Computed values

DFT-PBEsol run on Ti-Mo-Ni compound Ti3Mo2Ni (P4/mmm) finished: near-Fermi-level density of states (DOS, window half-width ≈ 0.2 eV) = 1.020 states/eV per atom, isotropic shear modulus μ (Hill approximation) = 37.43 GPa, aggregate Young's modulus Y (VRH) = 105.0 GPa, elastic tensor component C11 = 247.4 GPa, elastic tensor component C12 = 162.8 GPa, elastic tensor component C13 = 128.7 GPa
PET-MAD-S 1.6 (machine-learned potential) run on ordered InAs0.75P0.25 (Cm) finished: lowest q = 0 optical phonon frequency ν_opt (minus sign if imaginary) = 48.71 1/cm
r2SCAN+rVV10 run on C15H9Br3N2O2 (P1) finished: distance to the convex hull = 297 meV/atom, cohesive energy Ec = 5.14 eV per atom, mass density = 2.14 g/cm³
r2SCAN+rVV10 with HSE06 band edges run on tetragonal BaTiO3(100)/trigonal La2O3(0001) heterostructure finished: Ev(BaTiO3) - Ev(La2O3) = -0.238 eV, Ec(BaTiO3) - Ec(La2O3) = -2.23 eV
DFT-HSE06 run on manganese chromium tin oxide (Mn3Cr3Sn2O16) (Cm) finished: size of the largest magnetic moment inside any manganese atomic sphere = 2.67 Bohr magnetons, size of the largest magnetic moment inside any chromium atomic sphere = 1.73 Bohr magnetons
DFT-r2SCAN run on YNiRhGa2 (I-4m2) finished: number of 4s electrons per gallium atom in filled states = 1.1, mean energy of the filled gallium 4s states measured from the Fermi level = -7.11 eV, number of 4p electrons per gallium atom in filled states = 2.4, mean energy of the filled gallium 4p states measured from the Fermi level = -2.98 eV
DFT-r2SCAN run on strontium lead fluoride (SrPb3F8) (I4/mmm) finished: NN Sr–F separation = 2.52 Å, NN Pb–F separation = 2.56 Å
DFT-r2SCAN run on Y-Fe-Sn compound Y2FeSn6 (Cmmm) (remark: metallic, and in good metals electrons carry most of the heat) finished: Pugh ratio (K/G) = 1.59, longitudinal sound velocity = 4.12 km/s, transverse speed of sound = 2.41 km/s, average speed of sound = 2.67 km/s, θD = 272 K, κ_min = 0.58 W/(m·K)
DFT-r2SCAN run on magnesium iron nickel antimonide (MgFe2Ni3Sb3) (I-4m2) finished: mass density = 7.32 g/cm³, signed distance to the hull of all other phases (positive above) = 57 meV/atom, cohesive energy Ec = 3.83 eV per atom, density of states at the Fermi level = 0.25 per eV per atom
DFT-r2SCAN run on K2HF (P4/mmm) finished: a-axis length = 3.851 Å, length of lattice vector c = 5.437 Å
r2SCAN+rVV10 with HSE06 band edges run on GeAsSe (Pnna), point defect V_As finished: zero-phonon line energy E_ZPL for capture of an electron by the defect with charge 0 = 1.40 eV, mean energy of the phonons coupled to electron capture by a center of charge 0 = 15 meV
PBEsol+D3(BJ) run on ordered In0.5Ga0.5Se (P3m1), at 2 GPa finished: V/N = 24 Å3/atom
r2SCAN+rVV10 with HSE06 band edges run on ordered Mg0.25Cd0.75Te (Amm2), point defect V_Cd, position 2a, x/a = 0, y/b = 0, z/c = 0.5 (remark: further charges may be stable) finished: zero-phonon line energy E_ZPL for capture of an electron by the defect with charge -1 = 1.10 eV, Franck–Condon relaxation energy on electron trapping by the -1 charge state = 0.33 eV, mean energy of the phonons coupled to electron capture by a center of charge -1 = 11 meV, S (Huang–Rhys, lower bound) for e⁻ capture at q = -1 = 31.3, classical nonradiative multiphonon (NMP) barrier for electron capture in charge state -1 = 0.45 eV, emission maximum assuming radiative electron capture by a center of charge -1 = 0.77 eV
DFT-HSE06 run on CsAgPmCl5 (C2/c) (remark: 4f levels left out) finished: theoretical Eg^dir = 4.69 eV
r2SCAN with HSE06 band edges run on monazite-type strontium selenate, point defect Sr_i, in equilibrium with the competing phases the host would decompose into (remark: further charges may be stable) finished: defect formation energy of the +2 charge state for EF at the valence band edge = -3.25 eV, defect formation energy of the +1 charge state for EF at the valence band edge = 0.37 eV, defect formation energy of the 0 charge state for EF at the valence band edge = 3.41 eV
DFT-HSE06 run on β-gallium oxide (C2/m), (S_O–O_i) defect complex (remark: S_O–O_i(+4) can rearrange into a lower defect; S_O–O_i(+4) may not be converged; the host may rearrange around S_O–O_i(+4)) finished: total magnetization for charge state q = +4 = 0 Bohr magnetons